- Sc2Fe2N3Cl3 [P-6m2]: revPBE (remark: not the ground state) total magnetic moment 6.98 μB/formula unit
- orthorhombic BaCu2Se2: r²SCAN+rVV10 total magnetic moment 0.00 μB per formula unit